| Crystal | Space group | System | Functional | Remark | Result |
|---|---|---|---|---|---|
| Y5Co5Ga | Cmcm | (011) surface, ending in Co over Y, Y, YCo2, Y and YCo2 | r2SCAN | - | out-of-plane displacement of outer cobalt atoms (positive away from the slab centre) -0.36 Å |
| cubic Cr4CoMgO8 | No. 216 | 300 K | r2SCAN+U | - | phonon frequency at which cumulative κ_lat reaches 50% of the total 85 cm-1; phonon frequency at which cumulative κ_lat reaches 90% of the total 166 cm-1 |
| SrCa3Rh | Pm-3m | - | PBEsol | - | formation enthalpy -0.17 eV atom⁻¹ |
| Sr2CuTaO6 | Fm-3m | - | r2SCAN | - | electron occupation of the 3d subshell per copper atom 8.8; VBM-referenced center of mass of the occupied Cu 3d partial DOS -3.56 eV; electron occupation of the 5d subshell per tantalum atom 2.4; VBM-referenced center of mass of the occupied Ta 5d partial DOS -3.70 eV; electron occupation of the 2p subshell per oxygen atom 5.1; VBM-referenced center of mass of the occupied O 2p partial DOS -2.21 eV |
| orthorhombic Zn3SeS2 | No. 36 | - | r2SCAN | - | bulk elastic modulus 73 GPa |
| hexagonal BaP | No. 189 | - | r2SCAN+rVV10 | - | phonon cutoff frequency 438 cm-1; ⟨ωph⟩ 147 cm-1; TD derived from the average phonon frequency 281 K; largest phonon band gap 124 cm-1; zero-point vibrational energy 27.3 meV per atom; specific heat cv at 298 K 0.281 kJ/(kg K) |
| CrGe2Br6 | C2/m | - | r2SCAN+U+rVV10 | - | electron DOS effective mass 1.9 m_e; electron effective density of states (Nc) at 300 K 6.8e+19 cm^-3; energy difference from the first conduction band to the next with the same spin 0.82 eV; energy of the opposite-spin conduction band minimum above the CBM 0.71 eV; effective mass (holes) 3.2 m_e; density of states effective mass of holes 3.5 m_e |
| orthorhombic CuNiYLa | No. 38 | neutral V_{Y} defect, cell size N_atoms = 24 | LDA | - | electronic density of states near the Fermi level (within about 0.4 eV) 0.829 states/eV per atom |
| monoclinic Rh5CsS8 | No. 12 | - | HSE06 | - | calculated Eg (direct) 1.74 eV; calculated energy gap including spin-orbit interaction 1.39 eV |
| Sr2CaMoO6 | C2/m | - | r2SCAN | - | Bader partial charge averaged over Sr sites 1.64 e; Bader partial charge averaged over Ca sites 1.56 e; Bader partial charge averaged over Mo sites 2.89 e; Bader partial charge averaged over O sites -1.29 e |
| NiSnTe | P213 | - | r2SCAN | - | theoretical density 8.03 g cm⁻³; ΔE vs. competing phases 50 meV per atom; cohesive energy 3.60 eV atom⁻¹; electronic DOS g(EF) 0.27 per eV per atom |
| monoclinic CuTiF6 (copper(II) hexafluorotitanate) | No. 15 | - | r2SCAN shifted to the HSE06 gap | - | refractive index n (λ → ∞) 1.58; electronic dielectric constant 2.51; RI at 589 nm 1.60; birefringence Δn at long wavelengths 0.037; birefringence at a wavelength of 589 nm 0.038; Vd 52 |
| orthorhombic CuNiSc | No. 63 | - | r2SCAN | - | stiffness matrix element C11 190 GPa; stiffness matrix element C12 99.5 GPa; stiffness matrix element C13 115 GPa; stiffness matrix element C22 175 GPa; stiffness matrix element C23 86.5 GPa; stiffness matrix element C33 172 GPa |
| hexagonal Zn2AuRhBa4 | No. 187 | - | PBEsol + SOC | - | temperature coefficient of resistivity at 300 K 0.34 % per K; resistivity ρ at T = 77 K 17 μΩ·cm; ρ_wire (8 nm, 300 K, best of three axes) 120 μΩ·cm; electronic mean free path λ at T = 300 K weighted by contribution to the current 8.5 nm; Drude relaxation time at 300 K 20 fs; κel at 300 K from the Wiedemann–Franz relation 9.3 W/mK |
| trigonal Bi2Ba3TeO9 | No. 165 | - | r2SCAN | - | linear pressure coefficient of Eg -23.7 meV/GPa; calculated V(dE_g/dV) 2.44 eV; calculated hydrostatic deformation potential of the lowest direct gap (dE/d ln V) 1.71 eV; bulk modulus 103 GPa |
| La5RuTe2 | Pbam | (110) surface, ending in half a plane of Te over La | r2SCAN+rVV10 | - | WF 2.89 eV |
| orthorhombic MnBaSbSe4 | No. 58 | - | r2SCAN | - | site magnetic moment (max.) 4.14 μB; magnetisation μ0M 0.00 T; energy gain of the FM state over the most stable alternative spin configuration -118 meV per magnetic atom |
| triclinic C16H13BrFN3O2S | No. 2 | - | r2SCAN+rVV10 | - | Bader partial charge averaged over C sites 0.14 e; Bader partial charge averaged over H sites 0.09 e; Bader partial charge averaged over O sites -1.38 e; Bader partial charge averaged over N sites -1.01 e; Bader partial charge averaged over S sites 3.10 e; Bader partial charge averaged over Br sites -0.11 e |
| trigonal CoMgF6 | No. 163 | - | r2SCAN+U | - | bulk elastic modulus 51 GPa |
| cubic Ba2UCmO6 | No. 225 | - | r2SCAN+U | - | valence band effective density of states Nv at 300 K 4.1e+21 cm^-3; valence-band separation Ev1 − Ev2 within the VBM spin channel 0.00 eV; energy separation between the spin-up and spin-down valence-band maxima 1.44 eV |
| orthorhombic Sb2ZrO5 | No. 36 | - | PBEsol | - | bulk elastic modulus 43 GPa |
| orthorhombic PdIr5Y6 | No. 71 | 193Ir Mössbauer effect | r2SCAN | - | mean IS (vs. metallic Ir) 1.53 mm/s |
| tetragonal Mg2BaSi2 | No. 139 | mobile electrons | HSE06 + SOC | - | maximum power factor divided by relaxation time at 300 K 2.0 ×10¹⁰ W/(m K² s); maximum power factor divided by relaxation time at 600 K 12 ×10¹⁰ W/(m K² s); maximum power factor divided by relaxation time at 900 K 27 ×10¹⁰ W/(m K² s) |
| orthorhombic AlSr3Sb3 | No. 64 | V_{Sr} defect, 8f site at (0, 0.19, 0.15), most favorable growth conditions for the defect | r2SCAN+rVV10 with HSE06 band edges | further charges may be stable | defect formation energy at the valence band maximum (q = +2) 2.79 eV; defect formation energy at the valence band maximum (q = -1) 2.26 eV; defect formation energy at the valence band maximum (q = -2) 2.65 eV |
| Bi9Si6O26 | P1 | - | r2SCAN | - | net spin moment with SOC 1.00 μB per formula unit |
| TiNi3AlGa | Pmm2 | - | PBEsol | - | theoretical density 7.267 g cm⁻³; ⟨dNN⟩ 2.489 Å; cell length a 2.753 Å; b lattice parameter 2.926 Å; lattice parameter c 9.097 Å; ⟨d⟩ from the Ti site to its 12 NNs 2.683 Å |
| monoclinic Zr6HfSc2 | No. 12 | - | r2SCAN | - | unscreened Drude plasma energy 2.94 eV; minimum principal-axis bare plasma energy ħω_p,min 2.43 eV; lowest plasmon frequency 7.41 eV; quasi-static Q_LSPR (−ε1/ε2) at 633 nm 0.10; solar absorptance at zero transmittance 38 %; daylight transmittance of a 10 nm film 20 % |
| tetragonal InPt2Mg | No. 123 | - | r2SCAN | - | electron occupation of the 5d subshell per platinum atom 9.2; mean energy of the filled platinum 5d states measured from the Fermi level -3.68 eV; electron occupation of the 5s subshell per indium atom 1.2; mean energy of the filled indium 5s states measured from the Fermi level -6.98 eV; electron occupation of the 5p subshell per indium atom 2.5; mean energy of the filled indium 5p states measured from the Fermi level -4.42 eV |
| trigonal YPbNaBr6 | No. 163 | - | r2SCAN+rVV10 shifted to the HSE06 gap | - | ordinary refractive index at 589 nm 2.05; RI at 589 nm (along c) 2.03 |
| orthorhombic GeSiO4 | No. 47 | - | PBEsol | - | volume 8.6 A^3/atom |
| monoclinic TaSe2I2 | No. 12 | - | r2SCAN+rVV10 | - | average Bader volume per Ta atom 14.0 Å³; average Bader volume per Se atom 28.3 Å³; average Bader volume per I atom 39.5 Å³ |
| tetragonal GaInAg2S4 | No. 82 | - | r2SCAN+rVV10 | - | formation enthalpy -0.59 eV atom⁻¹ |